With DFT (r2SCAN), we obtain for LaRu (P63/mmc) a Vzz(La) of 9.49 ×10²¹ V/m², a η of the EFG at La of 0.00, an abs(CQ) for La of 47.3 MHz, a highest ν_NQR(La) of 10.1 MHz, a Vzz(Ru) of 5.56 ×10²¹ V/m² and a η of the EFG at Ru of 0.00. With r²SCAN+U+rVV10, we obtain for Cs2LiMoCl6 (R-3m) a Vzz(Li) of 0.02 ×10²¹ V/m², a η of the EFG at Li of 0.00, an abs(CQ) for Li of 0.020 MHz and a highest ν_NQR(Li) of 0.010 MHz. With DFT (r2SCAN), we obtain for PdZn8 (I4/mmm) a Vzz(Pd) of 1.22 ×10²¹ V/m², a η of the EFG at Pd of 0.00, an abs(CQ) for Pd of 19.5 MHz and a highest ν_NQR(Pd) of 5.86 MHz. Calculations on Zr3Ti3NiAs2 (P-62m) with DFT (r2SCAN) yield a Vzz(Zr) of -5.34 ×10²¹ V/m², a η of the EFG at Zr of 0.51, an abs(CQ) for Zr of 22.7 MHz, a highest ν_NQR(Zr) of 6.52 MHz, a Vzz(Ti) of 1.68 ×10²¹ V/m² and a η of the EFG at Ti of 0.79.